DFT results

Calculations on F6NbSn [No. 12] with DFT-r2SCAN yield a Sn 5s orbital occupancy per atom of 1.9, a centre of gravity of the occupied Sn 5s states with respect to the top of the valence band of -5.59 eV, a Sn 5p orbital occupancy per atom of 0.6, a centre of gravity of the occupied Sn 5p states with respect to the top of the valence band of -7.69 eV, a Nb 4d orbital occupancy per atom of 2.5 and a centre of gravity of the occupied Nb 4d states with respect to the top of the valence band of -5.67 eV.

With DFT-r2SCAN, we obtain for Cu15InZn4 [No. 123] a Cu 3d orbital occupancy per atom of 9.8, an occupied Cu 3d band centre relative to EF of -3.24 eV, a Zn 3d orbital occupancy per atom of 10, an occupied Zn 3d band centre relative to EF of -7.72 eV, an In 5s orbital occupancy per atom of 1.3 and an occupied In 5s band centre relative to EF of -6.57 eV.